First-principles data

crystal; space group; system; theory; remark; result
CoNi2; Immm; -; PBEsol+DMFT; -; "largest persistent d-electron local moment in the paramagnet 1.150 μB; largest instantaneous d-shell magnetic moment 1.703 μB; quasiparticle mass enhancement 1/Z 2.528"
Cs2RbFeF6; I4/m; -; PBEsol+DMFT; -; "largest persistent d-electron local moment in the paramagnet 4.808 μB; largest instantaneous d-shell magnetic moment 4.826 μB"
YCuO3; R-3c; -; PBEsol+DMFT; -; "largest persistent d-electron local moment in the paramagnet 0.129 μB; largest instantaneous d-shell magnetic moment 0.949 μB; quasiparticle mass enhancement 1/Z 1.346"
FePdCu2; I-4m2; -; PBEsol+DMFT; -; "largest persistent d-electron local moment in the paramagnet 2.639 μB; largest instantaneous d-shell magnetic moment 2.786 μB"
CaCuFeP2; I-4m2; -; PBEsol+DMFT; not the ground state; "largest persistent d-electron local moment in the paramagnet 1.330 μB; largest instantaneous d-shell magnetic moment 1.992 μB; quasiparticle mass enhancement 1/Z 2.924"
VNi3Se4; P-43m; Cr-on-vanadium substitution (Cr_{V}), 1 in every 4 substituted; PBEsol+DMFT; -; "largest persistent d-electron local moment in the paramagnet 0.353 μB; largest instantaneous d-shell magnetic moment 2.071 μB"
C15 ZrCo2; -; +0.5% biaxial strain parallel to (001); PBEsol+DMFT; -; "largest persistent d-electron local moment in the paramagnet 0.236 μB; largest instantaneous d-shell magnetic moment 1.483 μB; quasiparticle mass enhancement 1/Z 1.428"
VSnPtSe6; Cm; -; PBEsol+DMFT; -; "largest persistent d-electron local moment in the paramagnet 1.488 μB; largest instantaneous d-shell magnetic moment 2.163 μB; quasiparticle mass enhancement 1/Z 2.349"
tetragonal SiS2; I-42d; Pd substituting for Si, 1 in 8; PBEsol+DMFT; -; "largest persistent d-electron local moment in the paramagnet 0.206 μB; largest instantaneous d-shell magnetic moment 0.918 μB"
Sr2PtNiO6; R-3; -1.5% biaxial strain parallel to (11-20); PBEsol+DMFT; -; "largest persistent d-electron local moment in the paramagnet 0.217 μB; largest instantaneous d-shell magnetic moment 1.273 μB"
FeCo2AlC; P4/mmm; -; PBEsol+DMFT; -; "largest persistent d-electron local moment in the paramagnet 0.621 μB; largest instantaneous d-shell magnetic moment 1.825 μB; quasiparticle mass enhancement 1/Z 1.864"
MnPb; P213; -; PBEsol+DMFT; -; "largest persistent d-electron local moment in the paramagnet 3.731 μB; largest instantaneous d-shell magnetic moment 3.822 μB"
CrAs2; Pa-3; -; PBEsol+DMFT; -; "largest persistent d-electron local moment in the paramagnet 3.233 μB; largest instantaneous d-shell magnetic moment 3.470 μB"
CsPdBr3; C2/m; +1.5% biaxial strain parallel to (100); PBEsol+DMFT; -; "largest persistent d-electron local moment in the paramagnet 0.000 μB; largest instantaneous d-shell magnetic moment 0.800 μB"
HfVBr6; P-31m; -; PBEsol+DMFT; -; "largest persistent d-electron local moment in the paramagnet 2.936 μB; largest instantaneous d-shell magnetic moment 3.060 μB"
ZrMnGeC; P-6m2; -; PBEsol+DMFT; -; "largest persistent d-electron local moment in the paramagnet 0.921 μB; largest instantaneous d-shell magnetic moment 2.106 μB; quasiparticle mass enhancement 1/Z 2.114"
AgCrP2S6; P2/c; -2.4% uniaxial deformation along [001]; PBEsol+DMFT; not the ground state; "largest persistent d-electron local moment in the paramagnet 3.122 μB; largest instantaneous d-shell magnetic moment 3.333 μB"
MnRh5; Cmmm; -; PBEsol+DMFT; -; "largest persistent d-electron local moment in the paramagnet 3.024 μB; largest instantaneous d-shell magnetic moment 3.386 μB"
FeSnPb; Ima2; -; PBEsol+DMFT; -; "largest persistent d-electron local moment in the paramagnet 2.069 μB; largest instantaneous d-shell magnetic moment 2.466 μB"
half-Heusler ZrCoSb; F-43m; -; PBEsol+DMFT; -; "largest persistent d-electron local moment in the paramagnet 0.045 μB; largest instantaneous d-shell magnetic moment 1.353 μB"
CoNi3Cu2; P-3m1; -; PBEsol+DMFT; -; "largest persistent d-electron local moment in the paramagnet 1.367 μB; largest instantaneous d-shell magnetic moment 1.760 μB; quasiparticle mass enhancement 1/Z 3.310"
Ti4C2GeZn; P-6m2; -; PBEsol+DMFT; -; "largest persistent d-electron local moment in the paramagnet 0.086 μB; largest instantaneous d-shell magnetic moment 1.567 μB; quasiparticle mass enhancement 1/Z 1.112"
ScNb2O6; P21/c; -; PBEsol+DMFT; -; "largest persistent d-electron local moment in the paramagnet 0.204 μB; largest instantaneous d-shell magnetic moment 1.407 μB; quasiparticle mass enhancement 1/Z 1.220"
ordered FeCo2Al0.5Ga0.5; P4/nmm; -; PBEsol+DMFT; -; "largest persistent d-electron local moment in the paramagnet 2.597 μB; largest instantaneous d-shell magnetic moment 2.800 μB"